Computed values

Crystal  Space group  System  experiment  Method  Remark  Result
calcium magnesium disilicate  C2/c  N substitutional on O (NO), site (0.15, 0.49, 0.43), multiplicity 8, Wyckoff letter f  -  r²SCAN with HSE06 band edges  -  donor level (1+/0) above E_v 1.38 eV; donor level (1+/0) below E_c 5.12 eV; acceptor level (0/1-) above E_v 2.86 eV; acceptor level (0/1-) below E_c 3.65 eV
LaAgTa2O7  I-4m2  -  -  r²SCAN  -  frequency of the highest polar LO mode 898 cm-1
BaSrCdBiSb  Cmc2_1  -  -  r²SCAN+rVV10  -  formation energy relative to the convex hull 50 meV atom⁻¹; cohesive energy 3.13 eV per atom; D_calc 6.04 g/cm3; formation energy per atom including spin-orbit coupling -0.957 eV per atom
EuB2Se4  I422  -  -  r²SCAN  -  electron occupation of the 5d subshell per europium atom 1.2; electron occupation of the 4f subshell per europium atom 7.0; europium 4f band centre (filled states only, valence band top at zero) -0.11 eV; electron occupation of the 2p subshell per boron atom 2.3; electron occupation of the 4p subshell per selenium atom 4.3; selenium 4p band centre (filled states only, valence band top at zero) -4.33 eV
Ti3SiC  Cmcm  (130) slab, Si-terminated, with Ti beneath  -  r²SCAN  -  mean of the two principal surface stresses (tension positive) 2.2 N/m
RbIn2UBr8  P2/m  -  -  HSE  -  theoretical minimum direct band gap 0.25 eV
Ba2Al6SnTe12  P4/n  -  -  r²SCAN  -  K_0 22 GPa
C40 tantalum disilicide  P6_222  T/K = 300  thermal conductivity 21.8 W/(m K) (298 K), thermal conductivity 0.38 W/(cm K) (hexagonal)  r²SCAN  metallic, and in good metals electrons carry most of the heat; the lattice part leaves out scattering by electrons, so may be too high  electronic thermal conductivity from the Wiedemann–Franz law at room temperature 25 W/mK; κ_lat (a axis) 17 W/mK; κ_L,b 17 W/mK; lattice thermal conductivity along the c axis 23 W/mK
cubic Ba3SnO(100)/cubic RuAl(100)  -  -  -  r²SCAN+rVV10  -  separation work 2.74 J m-2; minimum distance across the interface d_min 2.38 Å; ΔΦ (film relative to the substrate) -1.43 eV
Cu3Al  Pmmm  -  -  r²SCAN  -  K_0 149 GPa
orthopyroxene magnesium metagermanate  -  interstitial H atom (H_i), at the allowed chemical potentials that minimize its formation energy  -  r²SCAN with HSE06 band edges  -  E_f(q = +1, E_F = E_VBM) -2.32 eV; E_f(q = -1, E_F = E_VBM) 6.12 eV
Fe2Al3Si3  P21/c  at 600 K  -  r²SCAN  -  upper cut-off frequency enclosing 50% of the integrated spectral thermal conductivity κ(ω) for 100 nm grains 59 cm-1; upper cut-off frequency enclosing 90% of the integrated spectral thermal conductivity κ(ω) for 100 nm grains 233 cm-1
La3WO7  P2_1/m  -  -  r²SCAN+U  has imaginary modes  min. phonon freq. (imag. as negative) -37 cm-1; highest phonon frequency ω_max 806 cm-1
Mg5Cu  P4/mmm  -  -  r²SCAN  -  CIELAB lightness L* 96; colour parameter a* -1; CIE 1976 b* coordinate 0.00; CIELAB chroma 1
Pt5ZnP  P4/mmm  -  -  r²SCAN  -  D_calc 16.96 g/cm3; E_compound − E_competing phases -44 meV atom⁻¹; cohesive energy 5.22 eV per atom; total density of states (TDOS) at E_F 0.40 per eV per atom
CaAuAl  P4/nmm  -  -  GGA-PBEsol  -  cell volume per atom 21.7 Å³/atom
Ac5Nb2O12  C2/m  -  -  r²SCAN  -  nearest-neighbour bond length d(Nb–O) 1.96 Å; nearest-neighbour bond length d(Ac–O) 2.51 Å
Ni2NbSn  P6_3/mmc  -  -  r²SCAN  -  reflectance at a wavelength of 450 nm 55 %; reflectance at a wavelength of 550 nm 55 %; reflectance at a wavelength of 633 nm 56 %; reflectance at a wavelength of 650 nm 56 %
Au8Zn3In2  Cmmm  -  -  r²SCAN  -  unscreened free-carrier plasma energy ħω_p 7.18 eV; minimum Drude plasma frequency over polarization directions 7.05 eV; plasmonic quality factor −ε_1/ε_2 at 633 nm 1.5; total solar absorptance of an opaque surface 18 %; luminous transmittance T_lum for a 10 nm thin film 30 %; energy width ΔE of the hyperbolic window 0.00 eV
KAg2NpBr8  P-1  -  -  r²SCAN+rVV10  -  electron effective mass m_n* (density of states) 3.7 m0; effective density of states at the conduction band edge at room temperature 1.8e+20 cm^-3; energy distance to the next-lowest conduction band with the same spin orientation 1.01 eV; effective mass of holes 1.0 m0; effective hole mass for density of states calculations 2.6 m0; effective density of states at the valence band edge at room temperature 1.1e+20 cm^-3
Sr2LaSbO6  R-3  T/K = 300  -  r²SCAN  -  lattice contribution to the thermal conductivity along a within one grain of size 100 nm 1.4 W/mK; b-axis lattice thermal conductivity of a single 100 nm grain 1.4 W/mK; lattice thermal conductivity κ_L of an individual 100 nm crystallite along the c axis 1.1 W/mK
Pt3Pb3STe5  Cm  -  -  r²SCAN  -  ΔH_f -0.27 eV per atom
Fe(BF4)F  C2/c  (001) slab, terminated by a half-occupied layer of Fe, with F beneath, from the bulk band edges  -  HSE  -  surface electron affinity (EA) 2.37 eV
Ca3Pt3Ga8  C2/m  -  -  r²SCAN  metallic, and in good metals electrons carry most of the heat  Pugh ratio (K/G) 2.48; longitudinal wave velocity 4.14 km s⁻¹; transverse sound velocity 2.12 km s⁻¹; Debye sound velocity v_D 2.38 km s⁻¹; Debye characteristic temperature 268 K; theoretical minimum κ_L 0.67 W/mK